DFT results

Au6PdSn (#38), tin-119 Mössbauer spectra by r²SCAN → Sn Mössbauer shift δ (w.r.t. CaSnO3 or SnO2) 2.00 mm/s, quadrupole splitting (QS) at the Sn site 0.70 mm/s, principal EFG component V_zz at the Sn site -8.16 ×10²¹ V/m², EFG asymmetry parameter η at the Sn site 0.45
MoSnSb (Fddd), 119Sn Mössbauer spectrum by r²SCAN → Sn Mössbauer shift δ (w.r.t. CaSnO3 or SnO2) 2.07 mm/s, quadrupole splitting (QS) at the Sn site -1.09 mm/s, principal EFG component V_zz at the Sn site 11.5 ×10²¹ V/m², EFG asymmetry parameter η at the Sn site 0.97
InMgPdSn (#156), tin-119 Mössbauer spectra by r²SCAN → Sn Mössbauer shift δ (w.r.t. CaSnO3 or SnO2) 1.96 mm/s, quadrupole splitting (QS) at the Sn site -0.10 mm/s
TbCoSn (Pnma), 119Sn Mössbauer spectrum by r²SCAN → Sn Mössbauer shift δ (w.r.t. CaSnO3 or SnO2) 1.63 mm/s, quadrupole splitting (QS) at the Sn site -0.45 mm/s, principal EFG component V_zz at the Sn site 5.07 ×10²¹ V/m², EFG asymmetry parameter η at the Sn site 0.65
O14SnTi3Y4 (#166), tin-119 Mössbauer spectra by r²SCAN → Sn Mössbauer shift δ (w.r.t. CaSnO3 or SnO2) 0.12 mm/s, quadrupole splitting (QS) at the Sn site -0.78 mm/s, principal EFG component V_zz at the Sn site 9.43 ×10²¹ V/m², EFG asymmetry parameter η at the Sn site 0.00
NbCr4Sn (F-43m), 119Sn Mössbauer spectrum by r²SCAN → Sn Mössbauer shift δ (w.r.t. CaSnO3 or SnO2) 1.11 mm/s, quadrupole splitting (QS) at the Sn site 0.00 mm/s
Pr5Sn3 (#193), tin-119 Mössbauer spectra by r²SCAN → Sn Mössbauer shift δ (w.r.t. CaSnO3 or SnO2) 1.88 mm/s, quadrupole splitting (QS) at the Sn site -0.94 mm/s, principal EFG component V_zz at the Sn site 11.4 ×10²¹ V/m², EFG asymmetry parameter η at the Sn site 0.11
AuSn2Zr (#123), tin-119 Mössbauer spectra by r²SCAN → Sn Mössbauer shift δ (w.r.t. CaSnO3 or SnO2) 2.20 mm/s, quadrupole splitting (QS) at the Sn site -1.68 mm/s, principal EFG component V_zz at the Sn site 20.3 ×10²¹ V/m², EFG asymmetry parameter η at the Sn site 0.03
Ga3SnZn (#11), tin-119 Mössbauer spectra by r²SCAN → Sn Mössbauer shift δ (w.r.t. CaSnO3 or SnO2) 2.26 mm/s, quadrupole splitting (QS) at the Sn site 0.67 mm/s, principal EFG component V_zz at the Sn site -7.62 ×10²¹ V/m², EFG asymmetry parameter η at the Sn site 0.59
Sr3In2Sn (Cmmm), 119Sn Mössbauer spectrum by r²SCAN → Sn Mössbauer shift δ (w.r.t. CaSnO3 or SnO2) 2.15 mm/s, quadrupole splitting (QS) at the Sn site -1.11 mm/s, principal EFG component V_zz at the Sn site 13.3 ×10²¹ V/m², EFG asymmetry parameter η at the Sn site 0.15
Pd3Pt4Sn (Pmma), 119Sn Mössbauer spectrum by r²SCAN → Sn Mössbauer shift δ (w.r.t. CaSnO3 or SnO2) 1.19 mm/s, quadrupole splitting (QS) at the Sn site -0.26 mm/s, principal EFG component V_zz at the Sn site 2.87 ×10²¹ V/m², EFG asymmetry parameter η at the Sn site 0.68
Cr2SnGeO8 (C2/m), 119Sn Mössbauer spectrum by r²SCAN → Sn Mössbauer shift δ (w.r.t. CaSnO3 or SnO2) 0.10 mm/s, quadrupole splitting (QS) at the Sn site -0.64 mm/s, principal EFG component V_zz at the Sn site 6.88 ×10²¹ V/m², EFG asymmetry parameter η at the Sn site 0.91